Calculated properties

DFT-PBEsol predicts that ZrYAs2 (C2/m) has an electronic density of states near the Fermi level (within about 0.4 eV) of 0.398 states/eV per atom and an ω_max(Γ) of the simulation cell of 239.3 cm-1.
DFT-r2SCAN gives RbVO8I2 (P-1) a constant-volume specific heat (Cv, 298 K) of 0.442 J/(g K).
HSE06 + spin-orbit coupling predicts that holes in CuPt-ordered Ga2AsP (R3m) has a S (900 K, doping 1e+18 cm⁻³) of 618 μV K⁻¹, a S (900 K, doping 1e+19 cm⁻³) of 422 μV K⁻¹, a S (900 K, doping 1e+20 cm⁻³) of 241 μV K⁻¹ and a S (900 K, doping 1e+21 cm⁻³) of 105 μV K⁻¹.
DFT-r2SCAN predicts that In2SnO5 (Pnma) has an rms atomic displacement of indium per Cartesian direction at 298 K of 0.075 Å, an rms atomic displacement of tin per Cartesian direction at 298 K of 0.060 Å and an rms atomic displacement of oxygen per Cartesian direction at 298 K of 0.093 Å.
DFT-r2SCAN gives Zr3O (Cmmm) a r2SCAN resistivity of a square wire of width 8 nm at 300 K, including any spin-orbit correction of 27.4 μΩ-cm, a Drude momentum relaxation time of electrons at 300 K in r2SCAN, with any spin-orbit coupling correction included of 13.2 fs, an electrical resistivity due to phonon scattering at 77 K in the Ziman approximation, using r2SCAN with any correction for spin-orbit interaction of 3.21 μΩ-cm, a Drude plasma frequency from r2SCAN, SOC-corrected where applicable of 3.83 eV, a phonon-limited TCR at 300 K (r2SCAN, including any SOC correction) of 0.379 % per K and a resistivity anisotropy ρ_max/ρ_min (r2SCAN, with any spin-orbit correction) of 2.38.
DFT-r2SCAN gives Fe2Y2CP2 (C2/m) a shear modulus of elasticity of 68.6 GPa, an elastic modulus (E) of 167 GPa, a Poisson coefficient of 0.21, a density ρ of 5.62 g/cm3, a bulk modulus of 89.3 GPa and an elastic anisotropy index Aᵁ of 1.1.
DFT-r2SCAN gives TiTa2Mo4 (C2/m) an electronic density of states near the Fermi level (within about 0.2 eV) of 0.709 states/eV per atom.
r2SCAN+rVV10 predicts that C19H13ClO (Pc) has a hull distance of 203 meV per atom, an energy of cohesion of 5.36 eV per atom and a density ρ of 1.41 g/cm3.